Computed values

Task: estimate the PBEsol result for wurtzite AlAs in P63mc (at 2 GPa).
Answer: calculated VBM–CBM gap 1.63 eV
Experiment gives AlAs (F-43m) at ambient pressure a band gap of 2.16 eV (298 K).

Task: estimate the r²SCAN result for CrMnRh6 in P-6m2, no. 187.
Answer: total magnetic moment per atom 0.00 μB/atom

Task: estimate the PBE0 result for LuBiO4 in P21/c, no. 14 (+1% uniaxial strain along [001]).
Answer: calculated direct gap E_g,dir 3.145 eV

Q: What does r²SCAN+U give for MgCo3MnO8 in C2, no. 5?
A: The Mg-projected mean phonon frequency is 268 cm-1, the Co-projected mean phonon frequency is 356 cm-1, the Mn-projected mean phonon frequency is 341 cm-1 and the O-projected mean phonon frequency is 514 cm-1.

Q: What does r²SCAN give for Ir3Te2Se4 in C2/m?
A: The Ir 5d orbital occupancy per atom is 7.8, the iridium 5d band centre (filled states only, Fermi level at zero) is -3.39 eV, the Te 5s orbital occupancy per atom is 1.8, the tellurium 5s band centre (filled states only, Fermi level at zero) is -12.11 eV, the Te 5p orbital occupancy per atom is 3.9 and the tellurium 5p band centre (filled states only, Fermi level at zero) is -4.16 eV.

Q: What does r²SCAN give for CdBeO2 in Pna21?
A: The frequency of the strongest IR mode is 715 cm-1, the highest infrared intensity among the vibrational modes is 584 km/mol, the total IR intensity is 2913 km/mol and the max. polar LO freq. is 863 cm-1.

Task: estimate the HSE06 result for Ca3MgO4 in Cmmm, no. 65.
Answer: calculated max. energy gap near E_F 5.617 eV and calculated energy gap between occupied and unoccupied states 5.617 eV

Task: estimate the r²SCAN+rVV10 result for SrTh2SiBi2 in P-3m1, no. 164.
Answer: G-modulus 33 GPa and Young modulus 83 GPa

Q: What does r²SCAN+U give for FeO(SO4) in C2/c, no. 15?
A: The n-type DOS effective mass is 6.3 mₑ, the conduction band effective density of states N_c at 300 K is 4e+20 cm⁻³, the energy separation to the next conduction band of the same spin is 0.52 eV, the hole effective mass m_p* is 10 mₑ, the density of states effective mass of holes is 9.8 mₑ and the valence-band effective DOS at 300 K is 7.7e+20 cm⁻³.

Q: What does r²SCAN give for iridium-193 Mössbauer spectra of LaIrCuAl5 in Imm2, no. 44?
A: The Ir IS vs. Ir metal is 1.02 mm/s.

Task: estimate the r²SCAN result for Zr10Ge7 in P-31m, no. 162.
Answer: λ_e-ph 0.33, relative contribution of the three lowest phonon branches to λ 9 %, superconducting critical temperature T_c 0.00 K, superconducting Tc from anisotropic theory 0.00 K, electronic heat capacity coefficient renormalised by electron-phonon coupling 24 mJ/(K² mol of formula units) and density of states at the Fermi level for both spins 0.46 per eV per atom

Q: What does r²SCAN give for Rh4Zn3As in Im-3m, no. 229?
A: The bulk modulus B_0 is 204 GPa.

Task: estimate the r²SCAN result for the Ti2Pd3/4H-SiC(0001) interface.
Answer: interfacial energy γ 1.57 J/m^2

Q: What does r²SCAN shifted to the HSE06 gap give for KBiIF3 in C2/m, no. 12?
A: The refractive index at 589 nm for light polarized nearly perpendicular to the ab plane is 1.93, the RI at 589 nm (vibration direction 7° from a) is 2.00 and the b-axis refractive index at 589 nm is 2.07.

Task: estimate the r²SCAN result for Sc6Zn2Ga in Immm.
Answer: calculated VBM–CBM gap 0.00 eV

Q: What does r²SCAN give for KCaP3O9 in Pnma, no. 62?
A: The formation enthalpy is -2.63 eV atom⁻¹.